DFT results

| compound | space group | theory | result | experiment |
|---|---|---|---|---|
| Y3Ru2Cu | P4/mmm, No. 123 | r2SCAN, harmonic | upper-to-lower edge frequency ratio of the lowest phonon band gap (r2SCAN, 1 if no gap) 1; r2SCAN ZPE 24.4 meV/atom; vib. entropy (298 K, r2SCAN) 228.6 J/(mol K) | - |
| KPd2 | Fd-3m, No. 227 | r2SCAN, harmonic | upper-to-lower edge frequency ratio of the lowest phonon band gap (r2SCAN, 1 if no gap) 1; r2SCAN ZPE 23.6 meV/atom; vib. entropy (298 K, r2SCAN) 117.0 J/(mol K) | - |
| W2AlB2 | P4/mbm, No. 127 | r2SCAN, harmonic | upper-to-lower edge frequency ratio of the lowest phonon band gap (r2SCAN, 1 if no gap) 1.44; r2SCAN ZPE 66.9 meV/atom; vib. entropy (298 K, r2SCAN) 92.0 J/(mol K) | - |
| gadolinium scandate (GdScO3) | P63cm, No. 185 | harmonic phonons (r2SCAN, with PBEsol's Born charges) | upper-to-lower edge frequency ratio of the lowest phonon band gap (r2SCAN, 1 if no gap) 1; r2SCAN ZPE 61.5 meV/atom; vib. entropy (298 K, r2SCAN) 99.0 J/(mol K); harmonic phonon specific heat C_ph at 298 K using the r2SCAN functional 99.0 J/(mol K) | - |
| AgZn3AuO5 | Cm, No. 8 | r2SCAN, harmonic | upper-to-lower edge frequency ratio of the lowest phonon band gap (r2SCAN, 1 if no gap) 1.15; r2SCAN ZPE 57.4 meV/atom; vib. entropy (298 K, r2SCAN) 245 J/(mol K) | - |
| Na3In2 | P4132, No. 213 | r2SCAN, harmonic | upper-to-lower edge frequency ratio of the lowest phonon band gap (r2SCAN, 1 if no gap) 1; r2SCAN ZPE 19.1 meV/atom; vib. entropy (298 K, r2SCAN) 225.5 J/(mol K) | - |
| calcium metagermanate perovskite (CaGeO3) | Pnma, No. 62 | r2SCAN, harmonic | upper-to-lower edge frequency ratio of the lowest phonon band gap (r2SCAN, 1 if no gap) 1.09; r2SCAN ZPE 68.4 meV/atom; vib. entropy (298 K, r2SCAN) 86.0 J/(mol K) | CaGeO3 (triclinic, P-1): standard entropy = 87.4 J/(mol K) (298 K) |
| Ti4CN | Imma, No. 74 | r2SCAN, harmonic | upper-to-lower edge frequency ratio of the lowest phonon band gap (r2SCAN, 1 if no gap) 1.03; r2SCAN ZPE 67.5 meV/atom; vib. entropy (298 K, r2SCAN) 106.2 J/(mol K) | - |